Simulation summary

Formula	Theory	Remark	Calculated band gap including tail states [eV]
amorphous Si75Sc25 oxynitride with 40% N	HSE06	a learned potential made the glass	4.366
a-Si-Ta-Al-O-N (cation ratio Si:Ta:Al = 74:19:7, N/(N+O) = 0.35)	HSE06	a learned potential made the glass	3.581
amorphous Al52Si27Mg13Ti8 oxide	HSE06	a learned potential made the glass	4.601